DFT results

r²SCAN with HSE06 band edges predicts that a sulfur vacancy defect (VS) in germanium(IV) sulfide [I4̄2d, No. 122] has a ZPL (h⁺ capture at q = -1) of 2.28 eV, a Franck–Condon shift for hole capture at charge -1 of 0.59 eV, an avg. phonon energy (h⁺ capture at q = -1) of 27 meV, a S (Huang–Rhys, lower bound) for h⁺ capture at q = -1 of 22.3, a classical barrier height Eb for nonradiative h⁺ capture at q = -1 of 1.20 eV and a free-to-bound emission peak (radiative hole capture, initial q = -1) of 1.69 eV.
r²SCAN+rVV10 with HSE06 band edges predicts that an antimony-on-gallium antisite (SbGa) in CuAu-ordered GaSb₀.₅As₀.₅ [P4̄m2, No. 115] (remark: further charges may be stable) has a ZPL (h⁺ capture at q = 0) of 0.44 eV, a Franck–Condon shift for hole capture at charge 0 of 0.20 eV, an avg. phonon energy (h⁺ capture at q = 0) of 15 meV, a S (Huang–Rhys, lower bound) for h⁺ capture at q = 0 of 12.9, a classical barrier height Eb for nonradiative h⁺ capture at q = 0 of 0.08 eV and a free-to-bound emission peak (radiative hole capture, initial q = 0) of 0.25 eV.
r²SCAN with HSE06 band edges predicts that Ce on Sr's site in SrHfO3 [Pnma] (remark: further charges may be stable) has a ZPL of the conduction-band-to-defect transition (initial charge state +2) of 3.52 eV, a relaxation energy E_rel (electron capture, initial charge +2) of 0.86 eV, an average phonon energy for electron capture in charge state +2 of 58 meV, a lower limit of the Huang-Rhys parameter for electron capture at q = +2 of 14.8, a classical barrier for electron capture by multiphonon emission at a center of charge +2 of 2.05 eV and an emission peak energy for radiative electron capture in charge state +2 of 2.66 eV.
r²SCAN with HSE06 band edges gives S on O's site in K3(SeO4)F [I4/mcm] (remark: further charges may be stable) a ZPL of the conduction-band-to-defect transition (initial charge state +1) of 5.00 eV, a relaxation energy E_rel (electron capture, initial charge +1) of 1.61 eV, an average phonon energy for electron capture in charge state +1 of 52 meV, a lower limit of the Huang-Rhys parameter for electron capture at q = +1 of 31.1, a classical barrier for electron capture by multiphonon emission at a center of charge +1 of 1.79 eV and an emission peak energy for radiative electron capture in charge state +1 of 3.39 eV.
r²SCAN+rVV10 with HSE06 band edges gives La on Sr's site in SrTe2F10 [C2/c] a ZPL (h⁺ capture at q = -1) of 4.35 eV, a Franck–Condon shift for hole capture at charge -1 of 1.33 eV, an avg. phonon energy (h⁺ capture at q = -1) of 42 meV, a S (Huang–Rhys, lower bound) for h⁺ capture at q = -1 of 31.6, a classical barrier height Eb for nonradiative h⁺ capture at q = -1 of 1.71 eV and a free-to-bound emission peak (radiative hole capture, initial q = -1) of 3.02 eV.
r²SCAN with HSE06 band edges gives an oxygen vacancy defect (VO) in AlInO₃ [P6₃/mmc, No. 194] (4f (1/3, 2/3, z) with z = 0.09) (remark: further charges may be stable) a ZPL (h⁺ capture at q = +1) of 2.43 eV, a Franck–Condon shift for hole capture at charge +1 of 0.98 eV, an avg. phonon energy (h⁺ capture at q = +1) of 51 meV, a S (Huang–Rhys, lower bound) for h⁺ capture at q = +1 of 19.2 and a classical barrier height Eb for nonradiative h⁺ capture at q = +1 of 0.54 eV.
r²SCAN+rVV10 with HSE06 band edges gives a fluorine-on-sulfur substitution (FS) in NbAg₃S₄ [P4̄3m, No. 215] a ZPL (h⁺ capture at q = 0) of 1.41 eV, a Franck–Condon shift for hole capture at charge 0 of 0.40 eV, an avg. phonon energy (h⁺ capture at q = 0) of 29 meV, a S (Huang–Rhys, lower bound) for h⁺ capture at q = 0 of 13.7, a classical barrier height Eb for nonradiative h⁺ capture at q = 0 of 0.64 eV and a free-to-bound emission peak (radiative hole capture, initial q = 0) of 1.01 eV.
r²SCAN with HSE06 band edges gives a nitrogen-on-gallium antisite (NGa) in ordered Ga₀.₇₅Al₀.₂₅N [P4̄3m, No. 215] a ZPL (h⁺ capture at q = 0) of 2.16 eV, a Franck–Condon shift for hole capture at charge 0 of 1.20 eV, an avg. phonon energy (h⁺ capture at q = 0) of 31 meV, a S (Huang–Rhys, lower bound) for h⁺ capture at q = 0 of 38.3, a classical barrier height Eb for nonradiative h⁺ capture at q = 0 of 0.19 eV and a free-to-bound emission peak (radiative hole capture, initial q = 0) of 0.96 eV.
r²SCAN with HSE06 band edges predicts that an indium-on-cadmium substitution (InCd) in U₃CdNa₄N₈ [R3̄m, No. 166] (remark: further charges may be stable) has a ZPL (h⁺ capture at q = 0) of 1.92 eV, a Franck–Condon shift for hole capture at charge 0 of 0.39 eV, an avg. phonon energy (h⁺ capture at q = 0) of 74 meV, a S (Huang–Rhys, lower bound) for h⁺ capture at q = 0 of 5.2, a classical barrier height Eb for nonradiative h⁺ capture at q = 0 of 1.52 eV and a free-to-bound emission peak (radiative hole capture, initial q = 0) of 1.53 eV.
r²SCAN with HSE06 band edges gives a niobium-on-silicon substitution (NbSi) in MgSiAsP [Cc, No. 9] a ZPL of the conduction-band-to-defect transition (initial charge state +1) of 1.00 eV, a relaxation energy E_rel (electron capture, initial charge +1) of 0.13 eV, an average phonon energy for electron capture in charge state +1 of 35 meV, a lower limit of the Huang-Rhys parameter for electron capture at q = +1 of 3.8, a classical barrier for electron capture by multiphonon emission at a center of charge +1 of 1.39 eV and an emission peak energy for radiative electron capture in charge state +1 of 0.87 eV.
r²SCAN with HSE06 band edges predicts that an oxygen vacancy defect (VO) in BaGeOF₄ [Pbcm, No. 57] (remark: further charges may be stable) has a ZPL (h⁺ capture at q = +1) of 3.16 eV, a Franck–Condon shift for hole capture at charge +1 of 2.50 eV, an avg. phonon energy (h⁺ capture at q = +1) of 39 meV, a S (Huang–Rhys, lower bound) for h⁺ capture at q = +1 of 63.4 and a classical barrier height Eb for nonradiative h⁺ capture at q = +1 of 0.04 eV.
r²SCAN+rVV10 with HSE06 band edges gives Li on Mg's site in zinc-blende MgSe [F-43m] (remark: further charges may be stable) a ZPL of the conduction-band-to-defect transition (initial charge state 0) of 2.41 eV, a relaxation energy E_rel (electron capture, initial charge 0) of 0.74 eV, an average phonon energy for electron capture in charge state 0 of 28 meV, a lower limit of the Huang-Rhys parameter for electron capture at q = 0 of 26.2, a classical barrier for electron capture by multiphonon emission at a center of charge 0 of 0.95 eV and an emission peak energy for radiative electron capture in charge state 0 of 1.68 eV.